DFT results

At the HSE03 level, AuCu3-type PuAl<sub>3</sub> shows a net moment per formula unit of 0.00 μB.